Calculated properties

[DD-RSH-CAM] Y2ZnS4 in Pnma, Zn on S's site, site 8d at 0.17 0.52 0.25 (remark: further charges may be stable): charge-state transition level (4+/2+) referenced to the VBM = 1.75 eV, charge-state transition level (4+/2+) under the CBM = 2.23 eV, charge-state transition level (2+/0) referenced to the VBM = 2.94 eV, charge-state transition level (2+/0) under the CBM = 1.03 eV, charge-state transition level (0/−) referenced to the VBM = 3.76 eV, charge-state transition level (0/−) under the CBM = 0.21 eV
[HSE] In2MoO6 in P42/mnm, Mo vacancy (remark: further charges may be stable): charge-state transition level (4+/3+) referenced to the VBM = 0.22 eV, charge-state transition level (4+/3+) under the CBM = 2.10 eV, charge-state transition level (3+/+) referenced to the VBM = 1.05 eV, charge-state transition level (3+/+) under the CBM = 1.27 eV, charge-state transition level (+/0) referenced to the VBM = 1.57 eV, charge-state transition level (+/0) under the CBM = 0.74 eV